| Formula | Space group | Case | Theory | Remark | Result |
|---|---|---|---|---|---|
| Mn2Pd6Cu | P42/mnm | - | r²SCAN | - | electric field gradient (EFG) V_zz at manganese nuclei 0.75 ×10²¹ V/m²; asymmetry parameter of the electric field gradient at Mn 0.94; Mn quadrupolar coupling magnitude 5.99 MHz; highest zero-field quadrupole resonance frequency of the Mn nuclei 1.60 MHz; electric field gradient (EFG) V_zz at copper nuclei -1.81 ×10²¹ V/m²; asymmetry parameter of the electric field gradient at Cu 0.64 |
| scandium bromide | R-3 | evaluated at temperature T = 300 K | r2SCAN+rVV10 | - | phonon frequency at which cumulative κ_lat reaches 50% of the total 35 1/cm; phonon frequency at which cumulative κ_lat reaches 90% of the total 103 1/cm |
| hexagonal diamond silicon | P63/mmc | Cu in an interstitial position (Cu_i), growth conditions giving the lowest defect formation energy | r2SCAN with HSE06 band edges | - | E_form at the VBM (q = +1) 1.23 eV; E_form at the VBM (q = 0) 2.05 eV; E_form at the VBM (q = -1) 3.22 eV |
| LiSrMoF6 | P312 | - | r2SCAN+U | - | effective mass of electrons 0.60 m_0 |
| HfPd8Zn2 | C2/m | - | r²SCAN | - | unscreened intraband plasma energy 3.41 eV; minimum unscreened ħω_p over polarizations 2.90 eV; −ε_1/ε_2 at 633 nm 0.17; α_s (opaque sample) 38 %; visible light transmission (VLT) through a 10 nm film 21 %; spectral width of the hyperbolic regime 0.00 eV |
| Zr2Mo2C3 | C2/m | - | r²SCAN | - | unscreened plasma energy ħω_pl 4.0 eV; rms electron speed at E_F 0.44 ×10⁶ m/s; logarithmic average phonon frequency ω_log 28 meV; λ-weighted rms phonon frequency √⟨ω²⟩ 41 meV; electron-phonon coupling constant λ times mean square phonon energy 830 meV²; phonon energy at 50% of the integrated e-ph coupling strength λ 24 meV |
| La8P3OS4 | R-3m | - | r2SCAN+rVV10 | - | electric field gradient (EFG) V_zz at phosphorus nuclei -0.45 ×10²¹ V/m²; asymmetry parameter of the electric field gradient at P 0.46; electric field gradient (EFG) V_zz at oxygen nuclei 0.34 ×10²¹ V/m²; asymmetry parameter of the electric field gradient at O 0.00; O quadrupolar coupling magnitude 0.208 MHz; highest zero-field quadrupole resonance frequency of the O nuclei 0.062 MHz |
| Ti6Co4CuAg | I4/mmm | - | GGA-PBEsol | - | magnetization M 0.28 μB per atom |
| Z phase (TaCrN) | - | (100) in-plane biaxial strain of +1% | GGA-PBEsol | without LO-TO splitting | highest-frequency Γ mode without LO–TO splitting 585 1/cm |
| film of Dy2O3(110) [Ia-3] on Bi12GeO20(110) [I23] | - | - | r2SCAN+rVV10 with HSE06 band edges | 4f levels left out | valence band offset of Dy2O3 with respect to Bi12GeO20 -0.24 eV |
| Y4Ta2Sn3C3 | C2/c | - | r²SCAN | - | electric field gradient (EFG) V_zz at tantalum nuclei 18.7 ×10²¹ V/m²; asymmetry parameter of the electric field gradient at Ta 0.30; Ta quadrupolar coupling magnitude 1435 MHz; highest zero-field quadrupole resonance frequency of the Ta nuclei 305 MHz |
| TiIr6Al5 | Immm | - | r²SCAN | - | shear elastic modulus 123 GPa; modulus of elasticity in tension 317 GPa; Poisson's coefficient ν 0.29; ρ_calc 13.5 g/cc; incompressibility K 248 GPa; universal elastic anisotropy (A_U) 0.47 |
| Ga2CrVO6 | R3 | (11-20)-oriented surface, outermost layer O, subsurface 2 O | r2SCAN+U | - | γ_avg 1.75 J/m^2; position of filled surface states above the valence band edge 0.65 eV; isotropic part of the mean tensile surface stress 1.3 N/m |
| magnesium selenide | R3m | -1.6% uniaxial deformation along [1-100] | r²SCAN | - | V/N 26.0 Å³ per atom |
| Sr2PdIn3 | Cm | - | r²SCAN | - | CIE L* 81; CIELAB red-green coordinate a* 0.00; b* value 5; C* 5 |
| La2MgAl2 | P4/mbm | - | r²SCAN | - | electric field gradient (EFG) V_zz at aluminum nuclei -2.05 ×10²¹ V/m²; asymmetry parameter of the electric field gradient at Al 0.84; Al quadrupolar coupling magnitude 7.26 MHz; highest zero-field quadrupole resonance frequency of the Al nuclei 1.97 MHz |